When the (010) surface of MgNiO3 (Pnma) (ending in MgO over O, from the bulk band edges) is calculated with r²SCAN+U, the surface ionization energy is 5.82 eV.

When rhombohedral GePb₄S₄Se (R3m) is calculated with DFT (r2SCAN), the electron effective mass is 0.19 m_e.

When cubic CdPo(1 1 0) (F4̄3m) (thickness t = 9.5 Å) is calculated with DFT (PBEsol), the calculated smallest direct gap is 0.753 eV.

When rhombohedral F₆GeNi (R3̄) is calculated with r²SCAN+U, the shear modulus is 40.9 GPa, the Young's modulus is 92.2 GPa, the Poisson ratio is 0.13, the density is 4.43 g/cm³, the hydrostatic bulk modulus is 36.4 GPa and the universal anisotropy index is 2.7.

We ran DFT (r2SCAN) on monoclinic Si₂VW (Pm) and found that its density is 8.93 g/cm³, its energy above competing phases is 67 meV/atom, its cohesive energy is 5.86 eV/atom and its states at Fermi level is 0.52 per eV per atom.

When delafossite ScCuO2 (R-3m) is calculated with DFT (PBEsol) (remark: doubtful: two programs disagree under PBEsol), the mean linear thermal expansion coefficient at 300 K is 3.039 10⁻⁶/K.

When the (100) surface of Y2Ag3BiS6 (C2/m) (ending in YAgS2 over YAgS2, from the bulk band edges) is calculated with DFT (r2SCAN), the surface ionization energy is 4.86 eV.

When trigonal CoF₆NiSn (P312) is calculated with r²SCAN+U, the shear modulus is 23.7 GPa, the Young's modulus is 64.7 GPa, the Poisson ratio is 0.36, the density is 4.63 g/cm³, the hydrostatic bulk modulus is 76.5 GPa and the universal anisotropy index is 1.0.